Computed values

formula	space group	method	remark	result
Sn2Si4C5Ge	P3m1	rev-vdW-DF2	-	conventional cell volume (Z = 1) 167.9 Å³
SnPtS2Se2	P3m1	rVV10	-	conventional cell volume 136.5 Å³; number of formula units Z 1
HfIrNi2Ge2	P4mm	DFT (PBEsol)	-	conventional cell volume (6 atoms) 84.21 Å³
hexagonal Sc₂TlRbTe₄	P6̄m2	HSE06 hybrid DFT	-	conventional cell volume (8 atoms) 263.9 Å³; volume per atom 32.99 Å³
monoclinic Al₄GaInN₄P₂	Cm	DFT (PBEsol)	-	conventional cell volume (24 atoms) 344.8 Å³
tetragonal Ni₆Rh₆Ir₂WMo	I4̄2m	MACE-MPA-0 (machine-learned potential)	-	conventional cell volume 425.7 Å³; number of atoms in the cell 32
tetragonal Rh₆WTa	P4/mmm	PET-OMat-S (machine-learned potential)	-	conventional cell volume (Z = 1) 116.5 Å³; volume per atom 14.56 Å³
hexagonal Au₂Sr₂PAs	P6̄m2	PET-OMat-S (machine-learned potential)	-	conventional cell volume 147.4 Å³; number of formula units Z 1
rhombohedral Sn₂ScLiO₆	R3	PET-OMat-S (machine-learned potential)	-	conventional cell volume (hexagonal axes, 30 atoms) 357.1 Å³
monoclinic AuAg₂RbS₂	C2/m	optB88-vdW	doubtful: it relaxed to a cell whose proportions differ from the given one's by over 8%	conventional cell volume (Z = 2) 330.5 Å³
orthorhombic W₂TaTi	Cmm2	SevenNet-0 (machine-learned potential)	-	conventional cell volume (Z = 2) 133.6 Å³
trigonal Si₃C₂Ge	P3m1	DFT (PBEsol)	-	conventional cell volume 76.98 Å³; number of atoms in the cell 6; volume per atom 12.83 Å³
C8H8Br4	P21/c	r2SCAN+D3(BJ)	-	conventional cell volume 525.1 Å³; number of atoms in the cell 40
Fe4Br2Cl13	P1	r2SCAN+rVV10	-	conventional cell volume (19 atoms) 470.2 Å³
NaAgPdH4	I-4m2	DFT (PBEsol)	-	conventional cell volume 153.7 Å³; number of formula units Z 2
La2Pd3PtSn2	P3m1	r2SCAN meta-GGA	-	conventional cell volume (Z = 1) 177.6 Å³; volume per atom 22.20 Å³